Simulation summary

Ti5W4Al in P4/mmm by PBEsol+DMFT -> γel 33.34 mJ/(mol K²)
Mn2RhPt5 in Pbam by DFT (r2SCAN) -> distance to the convex hull 10 meV/atom, E_coh 5.51 eV/atom, Fermi-level density of states 0.71 per eV per atom, γ_bare 13.36 mJ/(mol K²), mass per unit volume 16.74 g/cc, E_form (SOC) -0.456 eV/atom